Compound & Symmetry & Theory & Result \\
\hline
AuBaGa$_{2}$Si & Imm2, no. 44 & DFT (r2SCAN) & average QTAIM atomic volume of Ba 24.9 Å^3; average QTAIM atomic volume of Au 25.5 Å^3; average QTAIM atomic volume of Ga 18.9 Å^3; average QTAIM atomic volume of Si 20.8 Å^3 \\
Cs$_{2}$O$_{7}$Pa$_{2}$Sr & I4/mmm, no. 139 & DFT (r2SCAN) & average QTAIM atomic volume of Cs 34.8 Å^3; average QTAIM atomic volume of Sr 18.1 Å^3; average QTAIM atomic volume of Pa 15.7 Å^3; average QTAIM atomic volume of O 16.0 Å^3 \\
AsBNi$_{3}$ & C2/m, no. 12 & DFT (r2SCAN) & average QTAIM atomic volume of Ni 10.7 Å^3; average QTAIM atomic volume of B 6.7 Å^3; average QTAIM atomic volume of As 15.5 Å^3 \\
CdFe$_{2}$I$_{8}$Tl & P1, no. 1 & r2SCAN+U+rVV10 & average QTAIM atomic volume of Tl 35.0 Å^3; average QTAIM atomic volume of Cd 19.0 Å^3; average QTAIM atomic volume of Fe 15.3 Å^3; average QTAIM atomic volume of I 47.9 Å^3 \\
Ga$_{2}$IrLa$_{8}$ & C2/m, no. 12 & DFT (r2SCAN) & average QTAIM atomic volume of La 29.0 Å^3; average QTAIM atomic volume of Ir 34.9 Å^3; average QTAIM atomic volume of Ga 33.5 Å^3 \\
C$_{7}$H$_{2}$Ag$_{2}$O$_{6}$ & C2/c, no. 15 & r2SCAN+rVV10 & average QTAIM atomic volume of Ag 18.7 Å^3; average QTAIM atomic volume of H 4.6 Å^3; average QTAIM atomic volume of C 7.5 Å^3; average QTAIM atomic volume of O 13.2 Å^3 \\
FeO$_{14}$Sr$_{6}$Ti$_{3}$ & P4mm, no. 99 & r2SCAN+U & average QTAIM atomic volume of Sr 16.0 Å^3; average QTAIM atomic volume of Fe 6.7 Å^3; average QTAIM atomic volume of Ti 6.6 Å^3; average QTAIM atomic volume of O 13.2 Å^3 \\
O$_{7}$RaSi$_{2}$Ti & P-1, no. 2 & DFT (r2SCAN) & average QTAIM atomic volume of Ra 28.4 Å^3; average QTAIM atomic volume of Ti 7.4 Å^3; average QTAIM atomic volume of Si 2.7 Å^3; average QTAIM atomic volume of O 15.8 Å^3 \\
K$_{3}$Mg$_{2}$S$_{6}$U & C2/m, no. 12 & DFT (r2SCAN) & average QTAIM atomic volume of K 20.6 Å^3; average QTAIM atomic volume of Mg 6.0 Å^3; average QTAIM atomic volume of U 18.3 Å^3; average QTAIM atomic volume of S 32.3 Å^3 \\
CsLi$_{2}$S$_{4}$Sb & I-42m, no. 121 & r2SCAN+rVV10 & average QTAIM atomic volume of Cs 33.8 Å^3; average QTAIM atomic volume of Li 4.5 Å^3; average QTAIM atomic volume of Sb 18.7 Å^3; average QTAIM atomic volume of S 37.2 Å^3 \\
Fe$_{5}$Ir$_{6}$Ru & Immm, no. 71 & DFT (r2SCAN) & average QTAIM atomic volume of Fe 9.5 Å^3; average QTAIM atomic volume of Ru 13.2 Å^3; average QTAIM atomic volume of Ir 16.8 Å^3 \\
ZnMnO2 & Pna21 & r2SCAN+U & average QTAIM atomic volume of Zn 10.6 Å^3; average QTAIM atomic volume of Mn 11.8 Å^3; average QTAIM atomic volume of O 13.9 Å^3 \\